DFT results

Task: estimate the r2SCAN+U result for a random substitutional alloy of V$_{0.65}$Ti$_{0.35}$O$_{2}$ (No. 62).
Answer: heat of formation -2.69 eV per atom

Task: estimate the r²SCAN result for YOsPO (No. 129).
Answer: heat of formation -2.06 eV per atom